First-principles data

a thermal average over PBEsol's bands (fitted to HSE06's, with spin-orbit coupling) predicts that LiTlCdSe3 [Cm] has an electron conductivity effective mass (HSE06) of 0.173 m0. a thermal average over PBEsol's bands (fitted to HSE06's, with spin-orbit coupling) predicts that PtS2 [R-3m] has an electron conductivity effective mass (HSE06) of 0.523 m0.